Calculated properties

PbLa₂S₄ (I-42d, tetragonal)
functional: DFT (r2SCAN)
hole effective mass in the ab plane: 1.0 m_e
mh* (∥ c): 14 m_e

AuInO₂ (R-3m, rhombohedral)
functional: DFT (r2SCAN)
hole effective mass in the ab plane: 0.48 m_e
mh* (∥ c): 2.9 m_e

SrPtWO6 (P312)
functional: DFT (r2SCAN)
hole effective mass in the ab plane: 1.6 m_e
mh* (∥ c): 2.9 m_e

Ba₂Se₃S (P1, triclinic)
functional: r²SCAN+rVV10
mh* (6° from b*): 0.70 m_e
hole effective mass at 18° from the a axis: 2.0 m_e
mh* (∥ c): 8.3 m_e